First-principles data

* Ga3InPd18Ta2 (space group #139): MACE-MPA-0 (machine-learned potential) cell volume V 747.2 Å³, number of atoms in the cell 48
* AlFe2Mn2B4 (space group #71): r2SCAN cell volume V (18 atoms) 157.3 Å³, volume per atom 8.740 Å³
* AlIr4HfNaSi2 (space group #123): r2SCAN unit cell volume (9 atoms) 144.1 Å³
* PrMg6Ca (space group #187): PBEsol cell volume V (8 atoms) 208.8 Å³
* Pd2SeTeS2 (space group #1): rVV10 unit cell volume 271.1 Å³, number of formula units Z 2
* Cu2TeS3 (space group Cc): r2SCAN+rVV10 unit cell volume 474.0 Å³, number of formula units Z 4, volume per atom 19.75 Å³
* Th3Mn (space group Cmcm): r2SCAN cell volume (Z = 4) 456.0 Å³
* zinc-blende ZnO: PET-MAD-S 1.6+D3(BJ) (machine-learned potential) conventional cell volume (8 atoms) 93.38 Å³